{"formula": "orthorhombic Sc2AgSe", "sg": "Cmcm", "xc": "DFT (r2SCAN)", "Sc 3d contribution to N(EF) in states per eV per Sc atom": 0.81, "Ag 4d contribution to N(EF) in states per eV per Ag atom": 0.049, "Se 4p contribution to N(EF) in states per eV per Se atom": 0.050}
{"formula": "ZnInNO", "sg": "Pca21", "case": "neutral In vacancy, 32-atom cell", "xc": "r2SCAN+D3(BJ)", "computed widest gap in the density of states around EF [eV]": 0.607, "computed highest occupied to lowest unoccupied eigenvalue gap [eV]": 0.607}
{"formula": "KAg2PSe3S", "sg": "Cm", "xc": "r2SCAN+rVV10 shifted to the HSE06 gap", "computed onset energy in excess of the band gap Eg [eV]": 1.18, "optical absorption edge at 10 μm⁻¹ (direct transitions only) [eV]": 3.04, "linear absorption coefficient (direct transitions, 589 nm) [per μm]": 0.018, "ideal PCE at 0.5 μm absorber thickness (direct transitions only) [%]": 5.4}
{"formula": "tetragonal Rb2MgCdAs2", "sg": "P-4m2", "xc": "r2SCAN+rVV10", "enthalpy of formation [eV/atom]": -0.69}
{"formula": "cubic Ce3Pd3Bi4", "sg": "I-43d", "xc": "r2SCAN+rVV10", "Ce 5d contribution to N(EF) in states per eV per Ce atom": 0.50, "Ce 4f contribution to N(EF) in states per eV per Ce atom": 1.31, "Pd 4d contribution to N(EF) in states per eV per Pd atom": 0.21, "Bi 6s contribution to N(EF) in states per eV per Bi atom": 0.017, "Bi 6p contribution to N(EF) in states per eV per Bi atom": 0.53}
{"formula": "monoclinic LiAuSb2", "sg": "C2/m", "xc": "DFT-PBEsol", "remark": "doubtful: it relaxed to a cell whose proportions differ from the given one's by over 8%", "mean atomic volume [Å³/atom]": 21.5}
{"formula": "B2 CoGa", "sg": "Pm-3m", "xc": "DFT (r2SCAN)", "D_calc [g/cc]": 9.17, "decomposition energy (negative if stable) [meV per atom]": -10, "atomisation energy per atom [eV/atom]": 3.97, "electronic density of states at the Fermi level N(EF) [per eV per atom]": 0.31}
{"formula": "orthorhombic NiMnFeS4", "sg": "Imma", "xc": "DFT (r2SCAN)", "mean linear thermal expansion coefficient at 300 K within the full quasi-harmonic approximation (r2SCAN) [×10⁻⁶ K⁻¹]": 10.8, "r²SCAN fraction of the positive part of CTE(300 K) compensated by modes with γi < 0 [%]": 0.00}
{"formula": "rhombohedral HgZn4Te5", "sg": "R3m", "case": "-1% [0001] uniaxial strain", "xc": "DFT-PBEsol", "conduction-band effective mass [m_0]": 0.05}
{"formula": "trigonal Co11Ga", "sg": "P-3m1", "case": "H in an interstitial position", "xc": "DFT (r2SCAN)", "H–host binding energy for a single guest atom [eV]": -0.04, "effective volume of one added hydrogen atom [Å^3]": 0.6, "change in total magnetic moment of the cell on adding one H atom [μ_B]": -1.21, "drop in the cell's total magnetization with one H atom added [μ_B]": 1.21}
{"formula": "CrSi", "sg": "P213", "case": "dilute B solute on Si's site", "xc": "DFT (r2SCAN)", "remark": "with a chemical potential of -0.33 eV for the replaced atom", "solution energy referenced to the solute's elemental chemical potential [eV]": 1.03}
{"formula": "monoclinic YSc3S6", "sg": "P2_1/m", "case": "conduction electrons", "xc": "r2SCAN + SOC", "remark": "The undoped crystal's own electrons and holes change the coefficient by 10 μV/K or more up to 10¹⁸ per cm³ at 900 K, and the second set's often at heavier doping and lower temperature too. Those values hang on the gap, and on giving electrons and holes the same relaxation time. r2SCAN usually makes a gap too narrow. HSE06 gives these bands a gap of 1.55 eV", "300 K Seebeck coefficient when doped to 1e+18 carriers per cubic centimeter [μV K⁻¹]": -496, "300 K Seebeck coefficient when doped to 1e+19 carriers per cubic centimeter [μV K⁻¹]": -300, "300 K Seebeck coefficient when doped to 1e+20 carriers per cubic centimeter [μV K⁻¹]": -123, "300 K Seebeck coefficient when doped to 1e+21 carriers per cubic centimeter [μV K⁻¹]": -17}
{"formula": "trigonal CsDy(SeO4)2", "sg": "P-3", "xc": "r2SCAN shifted to the HSE06 gap", "remark": "4f levels left out", "optical absorption edge at 1 μm⁻¹ (direct transitions only) [eV]": 6.78, "computed onset energy in excess of the band gap Eg [eV]": 0.54, "optical absorption edge at 10 μm⁻¹ (direct transitions only) [eV]": 7.30, "linear absorption coefficient (direct transitions, 589 nm) [per μm]": 0.00, "ideal PCE at 0.5 μm absorber thickness (direct transitions only) [%]": 0.0}
{"formula": "triclinic Rb2In2(Te4O10)(TeO3)2", "sg": "P-1", "case": "N substitutional on O, 2i Wyckoff site with reduced coordinates (0.23, 0.57, 0.73)", "xc": "r2SCAN with HSE06 band edges", "300 K emission peak width (FWHM) for capture of a CBM electron by the 0 charge state [eV]": 0.63}
{"formula": "hexagonal ZrCuAg", "sg": "P-6m2", "xc": "DFT (r2SCAN)", "average partial charge on zirconium by Bader partitioning [e]": 1.27, "average partial charge on copper by Bader partitioning [e]": -0.50, "average partial charge on silver by Bader partitioning [e]": -0.77}
{"formula": "CsNa2CuO2", "sg": "Pnnm", "xc": "hybrid DFT (HSE06)", "computed VBM–CBM gap [eV]": 3.31}
{"formula": "yttrium orthosilicate (11-1) (C2/c)/tin selenide (100) (Pnma) stack", "xc": "r2SCAN+rVV10", "work of separation [J/m²]": 0.69, "closest atomic contact across the interface [Å]": 2.20, "interface dipole [eV]": -1.07}
{"formula": "NbSn2", "sg": "Fddd", "case": "(011) surface, ending in Sn over Nb, Sn, Sn and Nb", "xc": "DFT (r2SCAN)", "γ_surf [J/m²]": 1.07}
{"formula": "rhombohedral MgHgS2", "sg": "R3m", "case": "at 3 GPa", "xc": "PET-OMAD-S+D3(BJ) (machine-learned potential)", "mean atomic volume [Å³/atom]": 22.1}
{"formula": "lammerite (Cu3(AsO4)2)", "sg": "P21/c", "xc": "DFT (r2SCAN)", "electron effective mass at 13° from the a axis [m_0]": 10, "effective electron mass in the b direction [m_0]": 14}
{"formula": "alpha-Al2O3", "case": "defect pair of a C substitutional on Al and a F substitutional on O", "xc": "DFT (r2SCAN)", "remark": "C_Al–F_O can rearrange into a lower defect", "binding energy of the complex (C_Al^{2+} + F_O^{+} -> (C_Al-F_O)^{3+}, energy released on pairing) [eV]": 0.19, "binding energy of the complex (C_Al^{+} + F_O^{+} -> (C_Al-F_O)^{2+}, energy released on pairing) [eV]": 0.56, "binding energy of the complex (C_Al^{0} + F_O^{+} -> (C_Al-F_O)^{+}, energy released on pairing) [eV]": 0.91, "binding energy of the complex (C_Al^{-} + F_O^{+} -> (C_Al-F_O)^{0}, energy released on pairing) [eV]": 1.24}
{"formula": "tetragonal Cu2SiP2", "sg": "I-42d", "xc": "DFT (r2SCAN)", "B0 [GPa]": 112}
{"formula": "trigonal HgGaTeI", "sg": "P3m1", "case": "ultrathin sheet, 1 ML", "xc": "r2SCAN+D3(BJ)", "cleaving energy [J/m²]": 0.24}
{"formula": "monoclinic La2RhAgAu", "sg": "P2_1/m", "xc": "DFT (r2SCAN)", "L* value": 75, "CIE 1976 a* coordinate": 1, "b* (CIELAB color)": -1, "metric chroma C*ab": 1}